The (001) surface of SrCaN2 (C2/m) (ending in Ca over N) was studied in DFT-r2SCAN, where its out-of-plane displacement of outer calcium atoms (positive away from the slab centre) equals -0.10 angstrom.
C<sub>2</sub>H<sub>10</sub>MgN<sub>8</sub>O<sub>4</sub> (P2<sub>1</sub>/c, #14) was studied in r2SCAN+rVV10, where its single-crystal elastic constant C44 equals 9.7 GPa, its single-crystal elastic constant C55 equals 6.7 GPa, its single-crystal elastic constant C66 equals 31.7 GPa, its single-crystal elastic constant C15 equals 8.6 GPa, its single-crystal elastic constant C25 equals 14.2 GPa and its single-crystal elastic constant C35 equals 4.3 GPa.
Within r2SCAN+rVV10, Y2CdSe4 (Imma) is found to have a mean atomic volume of 27 Å³ per atom.
Holes in YSc3(BO3)4 (P-1) was studied in HSE06 + SOC, where its thermoelectric power at 900 K and a carrier density of 1e+18 cm⁻³ equals 857 uV/K, its thermoelectric power at 900 K and a carrier density of 1e+19 cm⁻³ equals 659 uV/K, its thermoelectric power at 900 K and a carrier density of 1e+20 cm⁻³ equals 461 uV/K and its thermoelectric power at 900 K and a carrier density of 1e+21 cm⁻³ equals 264 uV/K.